TiO2(B) [C2/m] / SevenNet-l3i5 (machine-learned potential) / unit cell volume (Z = 8) 293.5 Å³
Ru4PdSi5 (ruthenium palladium silicide) [P4/mmm, no. 123] / PET-OMat-S (machine-learned potential) / conventional cell volume (10 atoms) 129.8 Å³
Fe-Co compound Fe3Co7 [C2/m, no. 12] / r2SCAN / volume of the conventional unit cell (20 atoms) 224.6 Å³
Mo-Ir-Cu compound Mo3Ir2Cu3 [R32, no. 155] / r2SCAN / unit-cell volume (hexagonal axes) 335.9 Å³ / number of atoms in the cell 24
CdHgTe2 [R3m] / PW91 / volume of the conventional unit cell (hexagonal axes) 437.9 Å³ / number of formula units Z 3
LaScCo4Ni2C2 [I4/mmm] / MS-PBEl / conventional cell volume 237.7 Å³ / number of formula units Z 2 / volume per atom 11.88 Å³
Pd2Co3In3 [P-62m] / r2SCAN / cell volume 133.5 Å³ / number of formula units Z 1
Ca-Cd-Co-Al compound CaCdCo2Al8 [Cmmm, no. 65] / MACE-MPA-0 (machine-learned potential) / volume of the unit cell 435.7 Å³ / number of atoms in the cell 24 / volume per atom 18.15 Å³
Ru3Ir [Pm-3m] / PBEsol / volume of the conventional unit cell (4 atoms) 54.11 Å³
Zn3SnSe5 (zinc tin selenide) [C2221, no. 20] / r2SCAN+rVV10 / unit-cell volume 884.2 Å³ / number of atoms in the cell 36
CuNiSi4 (copper nickel silicide) [R-3m, no. 166] / PBEsol / cell volume V (hexagonal axes, Z = 3) 248.9 Å³
Ce2BiO2 (cerium bismuth oxide) [I4/mmm, no. 139] / PET-OMat-S (machine-learned potential) / volume of the unit cell 213.2 Å³ / number of atoms in the cell 10 / volume per atom 21.32 Å³
CoNi2Ge6 (cobalt nickel germanide) [I4/mmm, no. 139] / LDA / unit cell volume (18 atoms) 261.2 Å³
TiTaC2 (titanium tantalum carbide) [R-3m, no. 166] / PBEsol / cell volume V (hexagonal axes, 24 atoms) 251.3 Å³
CdIn2SnAs4 (cadmium indium tin arsenide) [I-42m, no. 121] / rev-vdW-DF2 / unit cell volume 475.0 Å³ / number of atoms in the cell 16
ZnBaAsF [P4/nmm, no. 129] / r2SCAN+rVV10 / unit cell volume (Z = 2) 168.3 Å³